Calculated properties

* Ca3AlAs3 (space group Pnma): DFT-r2SCAN density 3.60 g/cm³, energy above competing phases -32 meV/atom, cohesive energy 3.91 eV/atom
* amorphous Se₅₁.₅As₃₃S₁₀.₅Ge₅: a learned potential density 3.994 g/cm³, number density 33.228 atoms/nm³, mean coordination 2.437
* In2GeS (space group I-42d): DFT-r2SCAN density 4.99 g/cm³, cohesive energy 3.25 eV/atom
* AgCu₂InF₈ (space group I-4, tetragonal): DFT-r2SCAN density 5.55 g/cm³
* CdMg2ZnS4 (space group P3m1), P3m1 order with 30% unlike pairs: DFT-HSE06 density 3.248 g/cm³, mean distance to the nearest neighbour 2.425 Å, lattice constant a 4.003 Å, lattice constant c 26.13 Å
* amorphous Hf66Al23Mg11 oxide: r2SCAN+rVV10 (remark: a learned potential made the glass) density 7.92 g/cm³
* Mn₃C₂ (space group Cmcm, orthorhombic): DFT-r2SCAN density 6.83 g/cm³, cohesive energy 4.96 eV/atom, states at Fermi level 0.317 per eV per atom
* Na2IrO3 (space group C2/m): DFT-r2SCAN density 7.03 g/cm³, energy above competing phases 8 meV/atom, cohesive energy 4.34 eV/atom, states at Fermi level 0.11 per eV per atom
* Ag₂MgMn₂O₆ (space group R-3, rhombohedral): r2SCAN+U (remark: elastically unstable) density 5.85 g/cm³
* MgAl₂Ge₂N₄ (space group P-3m1, trigonal): DFT-r2SCAN density 4.12 g/cm³, energy above competing phases 304 meV/atom, cohesive energy 4.73 eV/atom
* Au₂Ir₂Te₅ (space group P2₁/m, monoclinic): r2SCAN+rVV10 density 10.99 g/cm³, energy above competing phases 57 meV/atom, cohesive energy 4.12 eV/atom, states at Fermi level 0.40 per eV per atom
* CsCoPdAs₂ (space group I-4m2, tetragonal): DFT-r2SCAN density 6.11 g/cm³, cohesive energy 3.46 eV/atom, states at Fermi level 0.365 per eV per atom
* SrCuScF₆ (space group P-1, triclinic): DFT-r2SCAN density 4.24 g/cm³, energy above competing phases 84 meV/atom, cohesive energy 5.21 eV/atom, states at Fermi level 0.09 per eV per atom
* Bi₂As₂Se₃ (space group R-3m, rhombohedral): optB86b-vdW density 7.21 g/cm³, energy above competing phases 55 meV/atom, states at Fermi level 0.07 per eV per atom
* amorphous Hf67Al22Ti11 oxide: r2SCAN+rVV10 (remark: a learned potential made the glass) density 7.836 g/cm³, Young's modulus 150.032 GPa, mean coordination of the cations 6.023, mean bond length 2.044 Å, formation energy -3.578 eV/atom
* NbCuAl (space group P6₃/mmc, hexagonal): DFT-r2SCAN density 6.771 g/cm³, mean distance to the nearest neighbour 2.562 Å, lattice constant a 4.199 Å, lattice constant c 5.892 Å, mean distance from the Nb site to its 14 nearest neighbours 2.852 Å
* amorphous SiO₂-Y₂O₃ (molar ratio 81.7:18.3): r2SCAN+rVV10 (remark: a learned potential made the glass) density 3.194 g/cm³, Young's modulus 77.811 GPa, mean coordination of the cations 4.692, mean bond length 1.901 Å, formation energy -3.228 eV/atom
* Hf₅Se (space group C2/m, monoclinic): DFT-r2SCAN density 12.82 g/cm³, energy above competing phases 264 meV/atom, cohesive energy 5.93 eV/atom, states at Fermi level 0.86 per eV per atom
* Sc₅Ag₄Al (space group P4/mmm, tetragonal): DFT-r2SCAN density 5.723 g/cm³, mean distance to the nearest neighbour 2.939 Å, lattice constant a 3.389 Å, lattice constant c 17.26 Å, mean distance from the Al site to its 8 nearest neighbours 2.948 Å
* BS (space group R-3m, rhombohedral): rev-vdW-DF2 density 2.60 g/cm³, energy above competing phases -58 meV/atom
* V₂CrPd (space group P4/mmm, tetragonal): DFT-r2SCAN density 7.88 g/cm³
* Y2Ti3O9 (space group Pna21): r2SCAN+rVV10 density 4.74 g/cm³, energy above competing phases 55 meV/atom, cohesive energy 7.10 eV/atom
* MnPd4Cu2Ni2 (space group Imm2): DFT-PBEsol density 10.47 g/cm³, mean distance to the nearest neighbour 2.535 Å, lattice constant a 3.738 Å, lattice constant b 7.849 Å, lattice constant c 7.842 Å, mean distance from Cu to its 12 nearest neighbours 2.616 Å
* CaAl5P3 (space group Pm): DFT-r2SCAN density 2.43 g/cm³, energy above competing phases 59 meV/atom, cohesive energy 3.97 eV/atom, states at Fermi level 0.11 per eV per atom
* W₂MoMn₃B₄ (space group Amm2, orthorhombic): DFT-r2SCAN density 10.88 g/cm³, energy above competing phases 17 meV/atom, cohesive energy 6.01 eV/atom, states at Fermi level 0.30 per eV per atom
* SrAgAuGe (space group Cmcm): DFT-r2SCAN density 8.23 g/cm³, energy above competing phases 83 meV/atom, cohesive energy 3.47 eV/atom, states at Fermi level 0.39 per eV per atom
* CaSiAs₂S₆ (space group P-1, triclinic): DFT-r2SCAN density 2.61 g/cm³, energy above competing phases 79 meV/atom, cohesive energy 3.76 eV/atom
* Mg₃SeS₂ (space group Cc, monoclinic): r2SCAN+rVV10 density 2.54 g/cm³, energy above competing phases 48 meV/atom, cohesive energy 3.95 eV/atom
* WRe₂B (space group Cmcm, orthorhombic): DFT-r2SCAN density 18.71 g/cm³, cohesive energy 7.56 eV/atom, states at Fermi level 0.432 per eV per atom
* ScZrNiCu (space group Amm2, orthorhombic): DFT-r2SCAN (remark: elastically unstable) density 6.34 g/cm³
* CuAlO(OH)₂ (space group P2₁, monoclinic): r2SCAN+D4 density 4.11 g/cm³, energy above competing phases 122 meV/atom
* ordered Hf₀.₂₅Zr₁.₇₅N (space group P3m1, trigonal): DFT-r2SCAN density 7.411 g/cm³, mean distance to the nearest neighbour 2.265 Å, lattice constant a 6.563 Å, lattice constant c 5.245 Å, mean distance from Hf to its 3 nearest neighbours 2.232 Å, mean distance from Zr to its 3 nearest neighbours 2.284 Å